Simulation summary

[DFT-LDA] c-trizirconium tetranitride in I-43d: ΔH_f = -1.96 eV atom⁻¹
[HSE06 + spin-orbit coupling] Ba3In2O5Se in P4/mmm, p-type transport: Seebeck coefficient (1e+18 cm⁻³ doping, 900 K) = 688 μV/K, Seebeck coefficient (1e+19 cm⁻³ doping, 900 K) = 492 μV/K, Seebeck coefficient (1e+20 cm⁻³ doping, 900 K) = 299 μV/K, Seebeck coefficient (1e+21 cm⁻³ doping, 900 K) = 141 μV/K
[r²SCAN] LaMg2NbN4 in Pmn21, T/K = 300: median v_g of heat-carrying phonons along the direction of lowest κ = 2.2 km s⁻¹, median lifetime of the phonons responsible for heat conduction along the hardest heat-flow direction = 32 ps
[r2SCAN with HSE06 band edges] SrSnO3 (strontium tin oxide) in Imma, substitutional lanthanum on the strontium site, growth conditions giving the lowest defect formation energy (remark: further charges may be stable; The perfect crystal gains by a distortion that a defect or a carrier set off in another calculation, so it is probably unstable at 0 K, and these numbers are for the undistorted form): charge-state +1 formation energy (E_F at the VB maximum) = -3.07 eV, charge-state 0 formation energy (E_F at the VB maximum) = 0.38 eV
[r2SCAN with HSE06 band edges] monoclinic dibarium titanate, oxygen vacancy, Wyckoff position 4e (0.33, 0.24, 0.81), at the chemical potential limit most favorable to the defect (remark: further charges may be stable): defect formation energy with E_F halfway between the VBM and CBM = -0.97 eV
[r²SCAN] Th2NiP2 in P63/mmc: G-modulus = 70 GPa, Young's modulus (Y) = 178 GPa
[r2SCAN+rVV10] perovskite YScO3(001) on a trigonal BaMg2Sb2(10-11) substrate: ideal work of separation (W_sep) = 0.993 J/m^2, shortest nearest-neighbor distance across the interface = 1.97 angstrom, interfacial dipole = -0.175 eV
[r²SCAN] SrPt2Ga4 in Pnma: Sr 4d contribution to N(E_F) in states per eV per Sr atom = 0.37, Pt 5d contribution to N(E_F) in states per eV per Pt atom = 0.22, Ga 4s contribution to N(E_F) in states per eV per Ga atom = 0.068, Ga 4p contribution to N(E_F) in states per eV per Ga atom = 0.34
[r2SCAN + spin-orbit coupling] BaAg2CrS4 in I-42m: orbital moment of Cr for c-axis magnetisation = -0.023 μ_B, Cr orbital moment for magnetization along the a axis = -0.019 μ_B
[HSE] SrNi2S4 in P21/m, Ni 2p3/2 photoelectron line: binding energy with respect to the top of the valence band = 850.48 eV
[HSE] Mg2MoPt3 in P4/mmm: calculated bandgap = 0.00 eV
[r²SCAN] DyMnSn2 in Pbam: net moment of the non-4f electrons = 3.74 μB per formula unit, magnetisation excluding the 4f contribution = 0.47 T, percent spin polarization at the Fermi level excluding 4f moments = -8
[r²SCAN] BaSrHg2Pb2 in P3m1: electronic density of states N(E_F) with SO coupling = 0.13 per eV per atom
[r2SCAN+D3(BJ)] Pt3SSe2Te3 in P3m1, +2% strain applied along the [1-100] axis (remark: without LO-TO splitting): highest-frequency Γ mode without LO–TO splitting = 278 cm⁻¹
[r²SCAN] InNbS2 in P63/mmc (remark: metallic, and in good metals electrons carry most of the heat): B/G ratio = 1.98, v_l = 4.16 km s⁻¹, S-wave velocity V_S = 2.28 km s⁻¹, v_m = 2.55 km s⁻¹, Debye temperature = 275 K, κ_ph,min = 0.64 W/(m·K)
[r2SCAN+rVV10] NaGa(NH2)4 (sodium gallium amide) in P21/c: electron effective mass parallel to the layers = 0.45 m_0, electron DOS mass m_de = 0.44 m_0, conduction band effective density of states N_c at 300 K = 7.3e+18 per cm³, energy offset of the second conduction band from the first = 0.88 eV, effective mass (holes) = 8.8 m_0, hole effective mass parallel to the layers = 6.9 m_0